Calculated properties

Crystal  Space group  Theory  Result
C₂₄H₂₄MnN₆O₈S₂  P1̄  r²SCAN+rVV10 shifted to the HSE06 gap  refractive index n along b* at 589 nm 1.63; index of refraction at 589 nm along a principal axis tilted 22° from a 1.88; refractive index n for 589 nm light polarised at 31° to the c axis 2.82
CdZnS₂ (cadmium zinc sulfide)  I4̄2d  r²SCAN shifted to the HSE06 gap  real part of the refractive index at 589 nm with the electric field perpendicular to c 2.43; nc(589 nm) 2.41